Calculated properties

According to r²SCAN+D3(BJ)+SOC, the (110) surface plane of Ti3Sn (Cmcm, no. 63) (5.0 Å thick) has a theoretical band gap of 0.00 eV. According to HSE06, Sr2CdBi2 (Cmc21, no. 36) (fixed Sr2CdSb2 cell) has a theoretical band gap of 0.60 eV. According to HSE06, BaPt2Ga2 (I4/mmm, no. 139) (fixed BaAu2Ga2 cell) has a theoretical band gap of 0.00 eV. At the HSE06 level, La2ScVS6 (P21/c) shows a theoretical band gap of 1.60 eV. According to HSE06, AgRuF7 (P21/c, no. 14) has a theoretical band gap of 2.68 eV. At the HSE06 level, Ca2PdScO6 (P21/c, no. 14) shows a theoretical band gap of 0.21 eV. At the r2SCAN level, Ca2HgAs2 (Cmc21) shows a theoretical band gap of 0.64 eV. According to HISS, BaVS3 (Cmc21) (remark: doubtful) has a theoretical band gap of 0.44 eV. According to HSE06, LiAg2SbSeS3 (P1, no. 1) has a theoretical band gap of 1.67 eV. At the HSE06 level, C26H29HgNO3 (P1, no. 1) shows a theoretical band gap of 3.84 eV. At the HSE06 level, PmInSnBr6 (P-31c, no. 163) (remark: 4f levels left out) shows a theoretical band gap of 3.30 eV. According to HISS, Nb3B2 (P4/mbm, no. 127) has a theoretical band gap of 0.00 eV. In the lab, it shows a band gap of 0 eV (metallic, no gap).